formula & space group & case & method & remark & result \\
\hline
tetragonal In & #139 & +1.2% strain applied along the [100] axis & DFT-r2SCAN & doubtful: the k-mesh, or the interpolation on it, may be too coarse & elastic strain energy -0.485 meV per atom; uniaxial stress σ (positive in tension) -0.106 GPa \\
WMo2Re2S10 & - & 2D form, ε_biax = +2.4% in plane & DFT-PBE & - & elastic strain energy 15.35 meV per atom; mean in-plane 2D stress (positive = tensile) 3.343 N/m \\
B1 LiF & - & under biaxial strain of +0.5% in the (111) plane & PET-OMat-S (machine-learned potential) & - & elastic strain energy 0.180 meV per atom; average in-plane normal stress (+ tensile, − compressive) 0.696 GPa \\
face-centered cubic Pd & - & shear strain of +3.38% between the [110] and [001] directions & EAM (force field) & - & elastic strain energy 3.752 meV per atom; shear stress τ 2.413 GPa \\
1T-SnS2 & - & under biaxial strain of -1.6% in the (0001) plane & MACE-MPA-0+D3(BJ) (machine-learned potential) & - & elastic strain energy 6.649 meV per atom; average in-plane normal stress (+ tensile, − compressive) -3.084 GPa \\
anti-rutile Ti2N & - & under biaxial strain of +1.2% in the (001) plane & MACE-MPA-0 (machine-learned potential) & - & elastic strain energy 4.047 meV per atom; average in-plane normal stress (+ tensile, − compressive) 4.273 GPa \\
Ti3MoN2 & Imm2 & -2% biaxial strain in the (100) plane & DFT-PBEsol & - & elastic strain energy 9.348 meV per atom; average in-plane normal stress (+ tensile, − compressive) -6.168 GPa \\
stishovite (SiO2) & #136 & +4.5% strain applied along the [110] axis & DFT-PBEsol & - & elastic strain energy 23.61 meV per atom; uniaxial stress σ (positive in tension) 20.41 GPa \\